Q: What does r2SCAN+rVV10 give for InAlCl6 (space group C2)?
A: The distance to the convex hull is 9 meV per atom, the cohesion energy is 3.43 eV per atom and the calculated density is 3.04 g/cc.